Computed values

[DFT-r2SCAN] Na3CrRh2Se6 (C2/m, No. 12): computed minimum direct energy gap = 1.26 eV
[r²SCAN+rVV10 with HSE06 band edges] I-43d Cu15Si4(100) on I41/amd Mg2NF(001) (remark: this method failed a lab check: a barrier's change between two metals on one substrate): ΦBn = 1.36 eV, ΦBp = 2.31 eV
[DFT-HSE06] FrNaH2 (P4/nmm, No. 129): computed Eg = 3.45 eV
[DFT-r2SCAN] MgRh4Zn2Sn (P4/mmm, No. 123): Fermi-level DOS projected onto Rh 4d orbitals (per eV per Rh atom) = 0.44, Fermi-level DOS projected onto Zn 3d orbitals (per eV per Zn atom) = 0.011, Fermi-level DOS projected onto Sn 5s orbitals (per eV per Sn atom) = 0.028, Fermi-level DOS projected onto Sn 5p orbitals (per eV per Sn atom) = 0.17
[r²SCAN+SOC] Au6Si (P4/mmm, No. 123): density of states within about 0.4 eV of the Fermi energy = 0.312 states/eV per atom
[r²SCAN+U+rVV10] K2NaVI6 (R-3, No. 148): average partial charge on potassium by Bader partitioning = 0.85 e, average partial charge on sodium by Bader partitioning = 0.86 e, average partial charge on vanadium by Bader partitioning = 1.47 e, average partial charge on iodine by Bader partitioning = -0.67 e
[r²SCAN+rVV10] Fm-3m TaN(100) on I4/m Ba2CaWO6(110): shortest nearest-neighbor distance across the interface = 2.15 angstrom, interfacial dipole shift = 1.54 eV
[DFT-r2SCAN] Hf3O(10-10) (R-3c, No. 167): γ_surf = 2.13 J/m^2